- S in place of Si at the interface of C54-TiSi2(311) on Si(111), 1.3×10¹⁴ per cm²: hybrid DFT (HSE06) (remark: the contact is strongly strained; a lone dopant may differ; an idealized interface; the same calculation in r2SCAN failed its lab check) total energy with the impurity replacing Si in the interior of Si minus that with it at the main interface site 1.94 eV, energy difference ΔE (substitutional site in the 3rd Si atomic plane minus main interfacial site) 1.42 eV, site preference energy relative to the main interface site, Si-substitutional, first atomic layer of C54-TiSi<sub>2</sub> 0.00 eV, ΔE(X_Si, bulk C54-TiSi<sub>2</sub>), referenced to the main interface site 0.72 eV
- orthorhombic CuSc<sub>2</sub>Y in #63: DFT (r2SCAN) G 28.9 GPa, tensile modulus 74.9 GPa, Poisson's ratio 0.30, crystal density 4.34 g cm⁻³, bulk modulus B 61.2 GPa, universal anisotropy factor A<sub>U</sub> 0.57
- heidornite (Na<sub>2</sub>Ca<sub>3</sub>B<sub>5</sub>O<sub>18</sub>S<sub>2</sub>H<sub>2</sub>Cl), F<sub>O</sub> defect, frac. coords [0.15, 0.14, 0.27], Wyckoff symbol 8f: DD-RSH-CAM E(1+/1-) - E<sub>VBM</sub> 7.10 eV, E<sub>CBM</sub> - E(1+/1-) 2.95 eV
- orthorhombic CuZnPt<sub>2</sub>Mn<sub>4</sub> in #21: PBEsol+DMFT largest lasting magnetic moment of any d shell in the paramagnetic regime 3.679 μ_B, largest instantaneous d-electron local moment 3.808 μ_B
- Ni2CuSb in I4/mmm: DFT (r2SCAN) volume per atom 13.0 A^3/atom
- orthorhombic BaH<sub>2</sub>Cl<sub>4</sub> in #70: r2SCAN+rVV10 ⟨V<sub>Bader</sub>⟩(Ba) 26.1 Å^3, ⟨V<sub>Bader</sub>⟩(H) 2.7 Å^3, ⟨V<sub>Bader</sub>⟩(Cl) 33.8 Å^3
- orthorhombic YLa<sub>2</sub>Te<sub>3</sub> in #71: r2SCAN+rVV10 volume per atom 32.1 A^3/atom
- rhombohedral Rh<sub>4</sub>Sc<sub>3</sub>Ca in #166: DFT (r2SCAN) (remark: metallic, and in good metals electrons carry most of the heat) Pugh's ratio B/G 2.37, longitudinal sound velocity 5.26 km/s, transverse sound velocity 2.73 km/s, average sound speed v<sub>avg</sub> 3.06 km/s, Θ<sub>D</sub> 353 K, minimal lattice thermal conductivity (k<sub>min</sub>) 0.90 W m-1 K-1
- NiCuAl in Imma, on the lattice of TiCuAl: optB86b-vdW electronic density of states near the Fermi level (within about 0.2 eV) 0.519 states/eV per atom
- hcp cadmium in #194, external pressure of 3 GPa: PET-OMat-S (machine-learned potential) (remark: doubtful: it relaxed to a cell whose proportions differ from the given one's by over 8%) frequency of the lowest Γ-point optical mode (negative values denote imaginary frequencies) 68.84 cm⁻¹
- La2MnSbO7 in Imma: r2SCAN+U shifted to the HSE06 gap computed blueshift of the absorption onset from the bandgap 0.75 eV, photon energy at which the direct absorption coefficient reaches 10 μm⁻¹ 3.41 eV, linear absorption coefficient (direct transitions, 589 nm) 0.54 per μm, theoretical maximum power conversion efficiency of a 0.5 μm thick solar cell from direct absorption 10.5 %
- C5H7CdCl2NO2 in P212121: r2SCAN+rVV10 heat of formation -0.46 eV/atom
- trigonal Zr<sub>2</sub>HfS<sub>6</sub> in #162: r2SCAN+D3(BJ) heat of formation -1.89 eV/atom
- Sc8CN3S3 in R-3m: DFT (r2SCAN) Re(ε) at 633 nm 3.4, imaginary part of the dielectric constant at a wavelength of 633 nm 4.6
- rhombohedral V<sub>3</sub>C<sub>2</sub> in #167, (10-10) face, top layer a half-occupied layer of V<sub>3</sub>C<sub>2</sub>, then V<sub>3</sub>C<sub>2</sub>: DFT (r2SCAN) surface energy per unit area 3.53 J/m2
- Al<sub>0.125</sub>Ga<sub>0.875</sub>As<sub>0.8125</sub>P<sub>0.1875</sub>/AlP interface, pseudomorphic on GaP(001): HSE06 with spin–orbit coupling band offset CBM(AlP) − CBM(Al<sub>0.125</sub>Ga<sub>0.875</sub>As<sub>0.8125</sub>P<sub>0.1875</sub>) -0.564 eV, band offset VBM(Al<sub>0.125</sub>Ga<sub>0.875</sub>As<sub>0.8125</sub>P<sub>0.1875</sub>) − VBM(AlP) 1.140 eV, computed energy gap of Al<sub>0.125</sub>Ga<sub>0.875</sub>As<sub>0.8125</sub>P<sub>0.1875</sub> 1.628 eV, computed energy gap of AlP 2.204 eV